DFT results

Ba3AsN in P63/mmc, electrons by r2SCAN + spin-orbit coupling (remark: The undoped crystal's own electrons and holes change the coefficient by 10 μV/K or more up to 10¹⁸ per cm³ at 900 K, and the second set's often at heavier doping and lower temperature too. Those values hang on the gap, and on giving electrons and holes the same relaxation time. r2SCAN usually makes a gap too narrow. HSE06 gives these bands a gap of 1.40 eV) -> Seebeck coefficient at 600 K and a carrier concentration of 1e+18 cm⁻³ -555 uV/K, Seebeck coefficient at 600 K and a carrier concentration of 1e+19 cm⁻³ -359 uV/K, Seebeck coefficient at 600 K and a carrier concentration of 1e+20 cm⁻³ -180 uV/K, Seebeck coefficient at 600 K and a carrier concentration of 1e+21 cm⁻³ -76 uV/K
Sc2Se3 in C2/m, mobile electrons by r2SCAN + spin-orbit coupling (remark: The undoped crystal's own electrons and holes change the coefficient by 10 μV/K or more up to 10¹⁸ per cm³ at 900 K, and the second set's often at heavier doping and lower temperature too. Those values hang on the gap, and on giving electrons and holes the same relaxation time. r2SCAN usually makes a gap too narrow. HSE06 gives these bands a gap of 1.24 eV) -> Seebeck coefficient at 600 K and a carrier concentration of 1e+18 cm⁻³ -608 uV/K, Seebeck coefficient at 600 K and a carrier concentration of 1e+19 cm⁻³ -412 uV/K, Seebeck coefficient at 600 K and a carrier concentration of 1e+20 cm⁻³ -222 uV/K, Seebeck coefficient at 600 K and a carrier concentration of 1e+21 cm⁻³ -68 uV/K
LaCuS2 in P21/c, hole transport by r2SCAN + spin-orbit coupling -> Seebeck coefficient at 600 K and a carrier concentration of 1e+18 cm⁻³ 580 uV/K, Seebeck coefficient at 600 K and a carrier concentration of 1e+19 cm⁻³ 384 uV/K, Seebeck coefficient at 600 K and a carrier concentration of 1e+20 cm⁻³ 203 uV/K, Seebeck coefficient at 600 K and a carrier concentration of 1e+21 cm⁻³ 98 uV/K
PbS in Pnma, electrons by HSE06 + spin-orbit coupling -> Seebeck coefficient at 600 K and a carrier concentration of 1e+18 cm⁻³ -560 uV/K, Seebeck coefficient at 600 K and a carrier concentration of 1e+19 cm⁻³ -365 uV/K, Seebeck coefficient at 600 K and a carrier concentration of 1e+20 cm⁻³ -190 uV/K, Seebeck coefficient at 600 K and a carrier concentration of 1e+21 cm⁻³ -95 uV/K
Sc2(SO4)3 in R-3c, hole transport by r2SCAN + spin-orbit coupling -> Seebeck coefficient at 600 K and a carrier concentration of 1e+18 cm⁻³ 745 uV/K, Seebeck coefficient at 600 K and a carrier concentration of 1e+19 cm⁻³ 547 uV/K, Seebeck coefficient at 600 K and a carrier concentration of 1e+20 cm⁻³ 350 uV/K, Seebeck coefficient at 600 K and a carrier concentration of 1e+21 cm⁻³ 169 uV/K
SmMgGa in P-62m, electrons by r2SCAN + spin-orbit coupling (remark: The undoped crystal's own electrons and holes change the coefficient by 10 μV/K or more up to 10²¹ per cm³ at 300 K, up to 10²¹ at 600 K and up to 10²¹ at 900 K, and the second set's often at heavier doping and lower temperature too. Those values hang on the overlap, and on giving electrons and holes the same relaxation time. r2SCAN can close a real gap. In the DFT code and without spin-orbit coupling, HSE06 gives these bands no gap) -> Seebeck coefficient at 600 K and a carrier concentration of 1e+18 cm⁻³ -37 uV/K, Seebeck coefficient at 600 K and a carrier concentration of 1e+19 cm⁻³ -38 uV/K, Seebeck coefficient at 600 K and a carrier concentration of 1e+20 cm⁻³ -44 uV/K, Seebeck coefficient at 600 K and a carrier concentration of 1e+21 cm⁻³ -61 uV/K
Ba3In2P4 in C2/c, electrons by HSE06 + spin-orbit coupling -> Seebeck coefficient at 600 K and a carrier concentration of 1e+18 cm⁻³ -657 uV/K, Seebeck coefficient at 600 K and a carrier concentration of 1e+19 cm⁻³ -460 uV/K, Seebeck coefficient at 600 K and a carrier concentration of 1e+20 cm⁻³ -273 uV/K, Seebeck coefficient at 600 K and a carrier concentration of 1e+21 cm⁻³ -112 uV/K
AgTi2(PO4)3 in R-3c, mobile electrons by HSE06 + spin-orbit coupling (remark: The electrons are so heavy that they may hop rather than move in bands, which the calculation assumes) -> Seebeck coefficient at 600 K and a carrier concentration of 1e+18 cm⁻³ -822 uV/K, Seebeck coefficient at 600 K and a carrier concentration of 1e+19 cm⁻³ -623 uV/K, Seebeck coefficient at 600 K and a carrier concentration of 1e+20 cm⁻³ -426 uV/K, Seebeck coefficient at 600 K and a carrier concentration of 1e+21 cm⁻³ -234 uV/K
LiN3·H2O in P63/mcm, holes by HSE06 + spin-orbit coupling -> Seebeck coefficient at 600 K and a carrier concentration of 1e+18 cm⁻³ 678 uV/K, Seebeck coefficient at 600 K and a carrier concentration of 1e+19 cm⁻³ 480 uV/K, Seebeck coefficient at 600 K and a carrier concentration of 1e+20 cm⁻³ 284 uV/K, Seebeck coefficient at 600 K and a carrier concentration of 1e+21 cm⁻³ 113 uV/K
TlBiS2 in R-3m, hole transport by r2SCAN + spin-orbit coupling (remark: The undoped crystal's own electrons and holes change the coefficient by 10 μV/K or more up to 10¹⁸ per cm³ at 300 K, up to 10¹⁹ at 600 K and up to 10¹⁹ at 900 K, and the second set's often at heavier doping and lower temperature too. Those values, of which some even have their sign reversed, hang on the gap, and on giving electrons and holes the same relaxation time. r2SCAN usually makes a gap too narrow. HSE06 gives these bands a gap of 0.27 eV) -> Seebeck coefficient at 600 K and a carrier concentration of 1e+18 cm⁻³ 57 uV/K, Seebeck coefficient at 600 K and a carrier concentration of 1e+19 cm⁻³ 211 uV/K, Seebeck coefficient at 600 K and a carrier concentration of 1e+20 cm⁻³ 155 uV/K, Seebeck coefficient at 600 K and a carrier concentration of 1e+21 cm⁻³ 88 uV/K
SbF5 in C2/c, hole transport by r2SCAN + spin-orbit coupling (remark: The holes are so heavy that they may hop rather than move in bands, which the calculation assumes) -> Seebeck coefficient at 600 K and a carrier concentration of 1e+18 cm⁻³ 863 uV/K, Seebeck coefficient at 600 K and a carrier concentration of 1e+19 cm⁻³ 665 uV/K, Seebeck coefficient at 600 K and a carrier concentration of 1e+20 cm⁻³ 466 uV/K, Seebeck coefficient at 600 K and a carrier concentration of 1e+21 cm⁻³ 266 uV/K
LaAg2BiO2Se2 in P4mm, hole transport by HSE06 + spin-orbit coupling -> Seebeck coefficient at 600 K and a carrier concentration of 1e+18 cm⁻³ 727 uV/K, Seebeck coefficient at 600 K and a carrier concentration of 1e+19 cm⁻³ 530 uV/K, Seebeck coefficient at 600 K and a carrier concentration of 1e+20 cm⁻³ 333 uV/K, Seebeck coefficient at 600 K and a carrier concentration of 1e+21 cm⁻³ 146 uV/K
beta-InSe, mobile electrons by HSE06 + spin-orbit coupling -> Seebeck coefficient at 600 K and a carrier concentration of 1e+18 cm⁻³ -323 uV/K, Seebeck coefficient at 600 K and a carrier concentration of 1e+19 cm⁻³ -146 uV/K
Sr2Ca2As2O in I4/mmm, holes by HSE06 + spin-orbit coupling -> Seebeck coefficient at 600 K and a carrier concentration of 1e+18 cm⁻³ 585 uV/K, Seebeck coefficient at 600 K and a carrier concentration of 1e+19 cm⁻³ 388 uV/K, Seebeck coefficient at 600 K and a carrier concentration of 1e+20 cm⁻³ 201 uV/K, Seebeck coefficient at 600 K and a carrier concentration of 1e+21 cm⁻³ 72 uV/K
La2BiCuS5 in Pnma, mobile electrons by r2SCAN + spin-orbit coupling (remark: The undoped crystal's own electrons and holes change the coefficient by 10 μV/K or more up to 10¹⁸ per cm³ at 900 K, and the second set's often at heavier doping and lower temperature too. Those values hang on the gap, and on giving electrons and holes the same relaxation time. r2SCAN usually makes a gap too narrow. HSE06 gives these bands a gap of 1.56 eV) -> Seebeck coefficient at 600 K and a carrier concentration of 1e+18 cm⁻³ -663 uV/K, Seebeck coefficient at 600 K and a carrier concentration of 1e+19 cm⁻³ -465 uV/K, Seebeck coefficient at 600 K and a carrier concentration of 1e+20 cm⁻³ -267 uV/K, Seebeck coefficient at 600 K and a carrier concentration of 1e+21 cm⁻³ -84 uV/K
CuSnAsS4 in Imma, mobile electrons by r2SCAN + spin-orbit coupling (remark: The undoped crystal's own electrons and holes change the coefficient by 10 μV/K or more up to 10¹⁹ per cm³ at 600 K and up to 10²⁰ at 900 K, and the second set's often at heavier doping and lower temperature too. Those values hang on the gap, and on giving electrons and holes the same relaxation time. r2SCAN usually makes a gap too narrow. HSE06 gives these bands a gap of 0.66 eV) -> Seebeck coefficient at 600 K and a carrier concentration of 1e+18 cm⁻³ -121 uV/K, Seebeck coefficient at 600 K and a carrier concentration of 1e+19 cm⁻³ -248 uV/K, Seebeck coefficient at 600 K and a carrier concentration of 1e+20 cm⁻³ -179 uV/K, Seebeck coefficient at 600 K and a carrier concentration of 1e+21 cm⁻³ -44 uV/K
La2MgGeO6 in R-3, mobile electrons by r2SCAN + spin-orbit coupling -> Seebeck coefficient at 600 K and a carrier concentration of 1e+18 cm⁻³ -728 uV/K, Seebeck coefficient at 600 K and a carrier concentration of 1e+19 cm⁻³ -529 uV/K, Seebeck coefficient at 600 K and a carrier concentration of 1e+20 cm⁻³ -333 uV/K, Seebeck coefficient at 600 K and a carrier concentration of 1e+21 cm⁻³ -150 uV/K
Cs2LiY(BH4)6 in Fm-3, holes by HSE06 + spin-orbit coupling -> Seebeck coefficient at 600 K and a carrier concentration of 1e+18 cm⁻³ 764 uV/K, Seebeck coefficient at 600 K and a carrier concentration of 1e+19 cm⁻³ 566 uV/K, Seebeck coefficient at 600 K and a carrier concentration of 1e+20 cm⁻³ 369 uV/K, Seebeck coefficient at 600 K and a carrier concentration of 1e+21 cm⁻³ 181 uV/K
SnNb2O6 in R3, holes by r2SCAN + spin-orbit coupling -> Seebeck coefficient at 600 K and a carrier concentration of 1e+18 cm⁻³ 756 uV/K, Seebeck coefficient at 600 K and a carrier concentration of 1e+19 cm⁻³ 557 uV/K, Seebeck coefficient at 600 K and a carrier concentration of 1e+20 cm⁻³ 358 uV/K, Seebeck coefficient at 600 K and a carrier concentration of 1e+21 cm⁻³ 146 uV/K
NaAuTe in P63/mmc, holes by r2SCAN + spin-orbit coupling (remark: The undoped crystal's own electrons and holes change the coefficient by 10 μV/K or more up to 10²⁰ per cm³ at 300 K, up to 10²⁰ at 600 K and up to 10²⁰ at 900 K, and the second set's often at heavier doping and lower temperature too. Those values, of which some even have their sign reversed, hang on the overlap, and on giving electrons and holes the same relaxation time. r2SCAN can close a real gap) -> Seebeck coefficient at 600 K and a carrier concentration of 1e+18 cm⁻³ -40 uV/K, Seebeck coefficient at 600 K and a carrier concentration of 1e+19 cm⁻³ -33 uV/K, Seebeck coefficient at 600 K and a carrier concentration of 1e+20 cm⁻³ 29 uV/K, Seebeck coefficient at 600 K and a carrier concentration of 1e+21 cm⁻³ 58 uV/K
InAlO2 in R-3m, electrons by r2SCAN + spin-orbit coupling (remark: The undoped crystal's own electrons and holes change the coefficient by 10 μV/K or more up to 10¹⁸ per cm³ at 300 K, up to 10¹⁹ at 600 K and up to 10²⁰ at 900 K, and the second set's often at heavier doping and lower temperature too. Those values, of which some even have their sign reversed, hang on the gap, and on giving electrons and holes the same relaxation time. r2SCAN usually makes a gap too narrow. HSE06 gives these bands a gap of 0.38 eV) -> Seebeck coefficient at 600 K and a carrier concentration of 1e+18 cm⁻³ 139 uV/K, Seebeck coefficient at 600 K and a carrier concentration of 1e+19 cm⁻³ -86 uV/K, Seebeck coefficient at 600 K and a carrier concentration of 1e+20 cm⁻³ -234 uV/K, Seebeck coefficient at 600 K and a carrier concentration of 1e+21 cm⁻³ -85 uV/K
LaGaOSe2 in Pca21, electrons by HSE06 + spin-orbit coupling -> Seebeck coefficient at 600 K and a carrier concentration of 1e+18 cm⁻³ -589 uV/K, Seebeck coefficient at 600 K and a carrier concentration of 1e+19 cm⁻³ -392 uV/K, Seebeck coefficient at 600 K and a carrier concentration of 1e+20 cm⁻³ -200 uV/K, Seebeck coefficient at 600 K and a carrier concentration of 1e+21 cm⁻³ -66 uV/K
ScIn(BO3)2 in R-3, hole transport by r2SCAN + spin-orbit coupling -> Seebeck coefficient at 600 K and a carrier concentration of 1e+18 cm⁻³ 772 uV/K, Seebeck coefficient at 600 K and a carrier concentration of 1e+19 cm⁻³ 574 uV/K, Seebeck coefficient at 600 K and a carrier concentration of 1e+20 cm⁻³ 376 uV/K, Seebeck coefficient at 600 K and a carrier concentration of 1e+21 cm⁻³ 188 uV/K
Hf2N2Se in P63/mmc, mobile electrons by r2SCAN + spin-orbit coupling (remark: The undoped crystal's own electrons and holes change the coefficient by 10 μV/K or more up to 10¹⁸ per cm³ at 900 K, and the second set's often at heavier doping and lower temperature too. Those values hang on the gap, and on giving electrons and holes the same relaxation time. r2SCAN usually makes a gap too narrow) -> Seebeck coefficient at 600 K and a carrier concentration of 1e+18 cm⁻³ -544 uV/K, Seebeck coefficient at 600 K and a carrier concentration of 1e+19 cm⁻³ -348 uV/K, Seebeck coefficient at 600 K and a carrier concentration of 1e+20 cm⁻³ -163 uV/K, Seebeck coefficient at 600 K and a carrier concentration of 1e+21 cm⁻³ -47 uV/K
YGa2BO6 in C2/c, holes by HSE06 + spin-orbit coupling -> Seebeck coefficient at 600 K and a carrier concentration of 1e+18 cm⁻³ 776 uV/K, Seebeck coefficient at 600 K and a carrier concentration of 1e+19 cm⁻³ 578 uV/K, Seebeck coefficient at 600 K and a carrier concentration of 1e+20 cm⁻³ 382 uV/K, Seebeck coefficient at 600 K and a carrier concentration of 1e+21 cm⁻³ 197 uV/K
K3ScSi2O7 in P63/mmc, electrons by HSE06 + spin-orbit coupling -> Seebeck coefficient at 600 K and a carrier concentration of 1e+18 cm⁻³ -520 uV/K, Seebeck coefficient at 600 K and a carrier concentration of 1e+19 cm⁻³ -324 uV/K, Seebeck coefficient at 600 K and a carrier concentration of 1e+20 cm⁻³ -145 uV/K, Seebeck coefficient at 600 K and a carrier concentration of 1e+21 cm⁻³ -37 uV/K
BiInSe2 in C2/m, hole transport by r2SCAN + spin-orbit coupling (remark: The undoped crystal's own electrons and holes change the coefficient by 10 μV/K or more up to 10²⁰ per cm³ at 300 K, up to 10²⁰ at 600 K and up to 10²⁰ at 900 K, and the second set's often at heavier doping and lower temperature too. Those values hang on the overlap, and on giving electrons and holes the same relaxation time. r2SCAN can close a real gap. HSE06 gives these bands no gap) -> Seebeck coefficient at 600 K and a carrier concentration of 1e+18 cm⁻³ 28 uV/K, Seebeck coefficient at 600 K and a carrier concentration of 1e+19 cm⁻³ 29 uV/K, Seebeck coefficient at 600 K and a carrier concentration of 1e+20 cm⁻³ 38 uV/K, Seebeck coefficient at 600 K and a carrier concentration of 1e+21 cm⁻³ 12 uV/K
NaNbO2F2 in P21/c, mobile electrons by HSE06 + spin-orbit coupling -> Seebeck coefficient at 600 K and a carrier concentration of 1e+18 cm⁻³ -784 uV/K, Seebeck coefficient at 600 K and a carrier concentration of 1e+19 cm⁻³ -586 uV/K, Seebeck coefficient at 600 K and a carrier concentration of 1e+20 cm⁻³ -387 uV/K, Seebeck coefficient at 600 K and a carrier concentration of 1e+21 cm⁻³ -187 uV/K
TbAuGe in P63mc, holes by HSE06 -> Seebeck coefficient at 600 K and a carrier concentration of 1e+18 cm⁻³ -26 uV/K, Seebeck coefficient at 600 K and a carrier concentration of 1e+19 cm⁻³ -25 uV/K, Seebeck coefficient at 600 K and a carrier concentration of 1e+20 cm⁻³ -9 uV/K
Sr(OH)Cl in P63mc, hole transport by r2SCAN + spin-orbit coupling (remark: The holes are so heavy that they may hop rather than move in bands, which the calculation assumes) -> Seebeck coefficient at 600 K and a carrier concentration of 1e+18 cm⁻³ 927 uV/K, Seebeck coefficient at 600 K and a carrier concentration of 1e+19 cm⁻³ 729 uV/K, Seebeck coefficient at 600 K and a carrier concentration of 1e+20 cm⁻³ 530 uV/K, Seebeck coefficient at 600 K and a carrier concentration of 1e+21 cm⁻³ 332 uV/K
CsNdS2 in R-3m, hole transport by r2SCAN + spin-orbit coupling -> Seebeck coefficient at 600 K and a carrier concentration of 1e+18 cm⁻³ 699 uV/K, Seebeck coefficient at 600 K and a carrier concentration of 1e+19 cm⁻³ 501 uV/K, Seebeck coefficient at 600 K and a carrier concentration of 1e+20 cm⁻³ 313 uV/K, Seebeck coefficient at 600 K and a carrier concentration of 1e+21 cm⁻³ 164 uV/K
MgTi2O5 in C2/c, hole transport by HSE06 + spin-orbit coupling -> Seebeck coefficient at 600 K and a carrier concentration of 1e+18 cm⁻³ 788 uV/K, Seebeck coefficient at 600 K and a carrier concentration of 1e+19 cm⁻³ 589 uV/K, Seebeck coefficient at 600 K and a carrier concentration of 1e+20 cm⁻³ 392 uV/K, Seebeck coefficient at 600 K and a carrier concentration of 1e+21 cm⁻³ 204 uV/K